Calculated properties

1. cubic ordered HgTe0.25S0.75 (P-43m, No. 215): PBEsol average linear thermal expansion coefficient at room temperature 3.148 ppm/°C, macroscopic Grüneisen parameter at room temperature 0.358, Cp at room temperature 47.68 J/(mol K), standard entropy at 298.15 K 93.60 J/(mol K)
2. rock-salt ZrC (Fm-3m), at 3 GPa: PET-OMAD-S (machine-learned potential) (remark: doubtful: the result may have an error that comes from the set-up or the analysis) Cp at room temperature 37.90 J/(mol K), standard entropy at 298.15 K 34.02 J/(mol K) [measured: ZrC (Fm-3m) at ambient pressure: heat capacity = 37.9 J/(mol K) (298 K); ZrC (cubic, Fm-3m) at ambient pressure: standard entropy = 33.3 J/(mol K) (298 K)]